Q: What does DFT-PBE give for trigonal GeCSi$_2$O$_8$ [#143]?
A: The volume of the conventional unit cell (Z = 1) is 168.9 Å³.

Q: What does HSE03+SOC give for tetragonal cesium potassium rubidium selenide (Cs$_2$KRbSe$_2$) [#115]?
A: The volume of the conventional unit cell is 276.6 Å³, the number of atoms in the cell is 6 and the volume per atom is 46.11 Å³.

Q: What does PBE+D3(BJ) give for SbVC2 [P63mc]?
A: The volume of the conventional unit cell is 128.0 Å³ and the number of atoms in the cell is 8.

Task: estimate the r2SCAN+U result for monoclinic RbLiCu$_2$(SO$_4$)$_2$(OH)·H$_2$O [#8].
Answer: volume of the conventional unit cell 448.0 Å³ and number of atoms in the cell 38

Q: What does hybrid DFT (HSE06) give for cubic intermetallic NiPd$_2$Zn [#225]?
A: The volume of the conventional unit cell is 217.8 Å³ and the number of formula units Z is 4.

Q: What does r2SCAN+U give for orthorhombic zinc nickel oxide (ZnNi$_4$O$_8$) [#44]?
A: The volume of the conventional unit cell is 262.1 Å³ and the number of atoms in the cell is 26.

Task: estimate the DFT-PBEsol result for orthorhombic intermetallic Ca$_3$Zn [#63].
Answer: volume of the conventional unit cell (16 atoms) 523.8 Å³

Q: What does HSEsol give for triclinic Mg$_{11}$Cd$_6$Zn$_{12}$SnSe$_{30}$ [#1]?
A: The volume of the conventional unit cell is 1501 Å³ and the number of atoms in the cell is 60.

Task: estimate the DFT-PBEsol result for rhombohedral hafnium tantalum carbide (Hf$_4$TaC$_5$) [#166].
Answer: volume of the conventional unit cell (hexagonal axes, 30 atoms) 357.8 Å³

Q: What does PET-OMAD-S (machine-learned potential) give for tetragonal indium tin selenide (In$_2$SnSe) [#122]?
A: The volume of the conventional unit cell (16 atoms) is 518.9 Å³ and the volume per atom is 32.43 Å³.

Q: What does r2SCAN+rVV10 give for rhombohedral Ga$_2$CS [#160]?
A: The volume of the conventional unit cell (hexagonal axes, 12 atoms) is 190.9 Å³ and the volume per atom is 15.91 Å³.

Q: What does DFT (r2SCAN) give for tetragonal intermetallic ScPt$_2$In [#123]?
A: The volume of the conventional unit cell is 70.58 Å³, the number of formula units Z is 1 and the volume per atom is 17.65 Å³.

Q: What does bond-order (force field) give for wurtzite CdTe [#186]?
A: The volume of the conventional unit cell (Z = 2) is 136.4 Å³.

Q: What does GFN1-xTB (tight binding) give for rhombohedral molybdenum sulfide (MoS$_2$) [#166] (remark: doubtful: it relaxed to a cell whose proportions differ from the given one's by over 8%)?
A: The volume of the conventional unit cell (hexagonal axes) is 170.0 Å³ and the number of atoms in the cell is 9.

Task: estimate the DFT (LDA) result for trigonal aluminum yttrium oxide (AlYO$_3$) [#156].
Answer: volume of the conventional unit cell (5 atoms) 57.02 Å³

Q: What does rev-vdW-DF2 give for anticotunnite Na$_2$S?
A: The volume of the conventional unit cell is 254.8 Å³ and the number of atoms in the cell is 12.

Task: estimate the hybrid DFT (HSE06) result for rhombohedral Cs$_3$Ga$_3$Sb$_2$AsH$_3$ [#146].
Answer: volume of the conventional unit cell (hexagonal axes, 36 atoms) 980.4 Å³

Q: What does optB88-vdW give for hexagonal barium selenide (BaSe) [#186]?
A: The volume of the conventional unit cell (8 atoms) is 341.4 Å³.

Task: estimate the r2SCAN+rVV10 result for CaH2S2 [P-3m1].
Answer: volume of the conventional unit cell (Z = 1) 95.27 Å³

Task: estimate the DFT-PBEsol result for tetragonal zirconium indium aluminum carbide (Zr$_2$InAlC) [#123].
Answer: volume of the conventional unit cell 85.05 Å³, number of atoms in the cell 5 and volume per atom 17.01 Å³

Q: What does DFT (r2SCAN) give for ZrRhAuZn [I-4m2]?
A: The volume of the conventional unit cell (Z = 2) is 130.5 Å³ and the volume per atom is 16.31 Å³.

Q: What does DFT-PBEsol give for ordered Hf$_{0.5}$Zr$_{0.5}$O$_2$ [#65]?
A: The volume of the conventional unit cell (12 atoms) is 150.4 Å³.

Task: estimate the DFT (r2SCAN) result for orthorhombic barium yttrium oxide (Ba$_2$Y$_2$O$_5$) [#46].
Answer: volume of the conventional unit cell 667.8 Å³ and number of atoms in the cell 36

Q: What does MACE-MPA-0 (machine-learned potential) give for orthorhombic intermetallic Sr$_2$AlPbBi$_4$ [#51]?
A: The volume of the conventional unit cell (Z = 2) is 505.0 Å³ and the volume per atom is 31.56 Å³.

Q: What does rev-vdW-DF2 give for P-AuBr?
A: The volume of the conventional unit cell is 220.2 Å³ and the number of atoms in the cell is 8.

Task: estimate the hybrid DFT (HSE06) result for Ti2Ag2Cu2InAl [P-4m2].
Answer: volume of the conventional unit cell (8 atoms) 126.8 Å³

Task: estimate the PET-OMAD-S+D3(BJ) (machine-learned potential) result for rhombohedral scandium indium zirconium selenide (Sc$_3$In$_3$ZrSe$_8$) [#166].
Answer: volume of the conventional unit cell (hexagonal axes) 1069 Å³, number of formula units Z 3 and volume per atom 23.77 Å³

Q: What does DFT (r2SCAN) give for CoNiSi [Pnma]?
A: The volume of the conventional unit cell is 127.4 Å³ and the number of formula units Z is 4.

Q: What does hybrid DFT (HSE06) give for tetragonal TlGe$_2$Sb [#122]?
A: The volume of the conventional unit cell is 480.5 Å³ and the number of atoms in the cell is 16.

Task: estimate the DFT (r2SCAN) result for CsRb3S2 [P-4m2].
Answer: volume of the conventional unit cell (6 atoms) 244.8 Å³ and volume per atom 40.79 Å³

Q: What does DFT (r2SCAN) give for trigonal cadmium niobium oxide (Cd$_4$Nb$_2$O$_9$) [#165]?
A: The volume of the conventional unit cell (30 atoms) is 390.0 Å³ and the volume per atom is 13.00 Å³.

Task: estimate the DFT-PBEsol result for monoclinic Ga$_2$Al$_4$N$_3$As$_3$ [#8].
Answer: volume of the conventional unit cell (Z = 2) 384.4 Å³